First-principles data

When Sc3Mg2Zr2 (space group Cmmm) is calculated with r2SCAN, the unscreened Drude ħω_p is 2.52 eV, the lowest of the three principal unscreened plasma energies is 2.14 eV, the lowest-energy plasmon is 13.23 eV, the Q_LSP (−ε′/ε″) at 633 nm is 0.11, the solar absorptance at zero transmittance is 41 % and the fraction of daylight transmitted by a 10-nm-thick film is 23 %.
We ran HSE06 on Co_Ge in K3Ge(OH)S3·H2O (space group P-1) (remark: further charges may be stable) and found that its (0/+1) charge transition level above the VBM is 0.26 eV, its (0/+1) charge transition level below the CBM is 4.01 eV, its (-1/0) charge transition level above the VBM is 1.32 eV, its (-1/0) charge transition level below the CBM is 2.96 eV, its (-2/-1) charge transition level above the VBM is 2.71 eV and its (-2/-1) charge transition level below the CBM is 1.57 eV.
We ran HSE06 on Tl2BiSbTe4 (space group P2/m) and found that its calculated smallest direct band-gap energy Eg,dir is 0.46 eV, its bandgap calculated with spin–orbit coupling (SOC) is 0.08 eV and its calculated lowest direct energy gap with spin–orbit effects is 0.16 eV.
When Hf2FeCo (space group Fm-3m) is calculated with r2SCAN, the absolute value of the spin moment μS at the Hf site (SOC included) is 0.27 μB, the absolute value of the spin moment μS at the Fe site (SOC included) is 1.20 μB, the absolute value of the spin moment μS at the Co site (SOC included) is 1.26 μB and the total ms (with SOC) is 1.18 μB per formula unit.
When PdO2 (space group P-3m1) is calculated with SCAN+rVV10, the atomic volume is 11.1 A^3/atom.
We ran r2SCAN+rVV10 on TlIn2Sn2Cl7 (space group C2/m) and found that its E_form is -1.09 eV/atom.
We ran r2SCAN on ZnAlN (space group Cmc21) and found that its theoretical density is 4.85 g/cm3, its E_compound − E_competing phases is 50 meV per atom, its cohesive energy is 4.32 eV/atom and its density of states at the Fermi energy is 0.11 per eV per atom.
We ran HSE06 on cubic CsPbCl3 and found that its calculated smallest direct band-gap energy Eg,dir is 2.86 eV.